Q: What does DFT (r2SCAN) give for Mg2Ge3O8 (C2/m, monoclinic)?
A: The hole mass (harmonic mean over directions) is 2.686 m_e.

Task: estimate the DFT-LDA result for C10H6F6N2O2 (P-1, triclinic) (pressure: 4 GPa).
Answer: hole mass (harmonic mean over directions) 2.633 m_e

Task: estimate the MS-PBEl result for ordered Sc0.2Al0.8N (I-4m2, tetragonal).
Answer: hole mass (harmonic mean over directions) 1.326 m_e

Task: estimate the DFT (PBEsol) result for PbAu2SiSe4 (I222, orthorhombic) (remark: doubtful: it relaxed to a cell whose proportions differ from the given one's by over 8%).
Answer: hole mass (harmonic mean over directions) 0.380 m_e

Task: estimate the DFT (r2SCAN) result for AgBC4N4 (P-43m, cubic) (pressure: 1.5 GPa) (remark: doubtful).
Answer: hole mass (harmonic mean over directions) 4.067 m_e

Q: What does DFT (r2SCAN) give for PbGeSn4S4TeSe (Cm, monoclinic)?
A: The hole mass (harmonic mean over directions) is 0.281 m_e.

Q: What does DFT (PBEsol) give for NaLiPb2S3 (Cm, monoclinic) (remark: doubtful)?
A: The hole mass (harmonic mean over directions) is 1.524 m_e.

Task: estimate the DFT (r2SCAN) result for ordered Si0.5Ge0.5Se2O6 (P-1, triclinic) (remark: doubtful).
Answer: hole mass (harmonic mean over directions) 3.501 m_e

Task: estimate the rev-vdW-DF2 result for N (C2/m) (remark: doubtful).
Answer: hole mass (harmonic mean over directions) 6.124 m_e

Task: estimate the DFT (PBEsol) result for SrMg3S4 (Cmmm, orthorhombic).
Answer: hole mass (harmonic mean over directions) 0.514 m_e, shear modulus (Hill average) 43.33 GPa, Young's modulus (Hill average) 107.7 GPa, Poisson's ratio (Hill average) 0.243 and longitudinal speed of sound in a polycrystal 6.468 km/s

Task: estimate the GLLB-SC result for CdZn2S3 (P3m1) (+2.4% biaxial strain in the (11-20) plane).
Answer: hole mass (harmonic mean over directions) 0.507 m_e

Task: estimate the rVV10 result for C34H20F4O2 (P-1, triclinic) (pressure: 4.5 GPa) (remark: doubtful).
Answer: hole mass (harmonic mean over directions) 1.305 m_e